According to DFT-r2SCAN, trigonal AcNiSbH (P3m1) has a real part of the dielectric function at 633 nm of 6.2 and a dielectric loss factor ε″ at 633 nm wavelength of 6.5.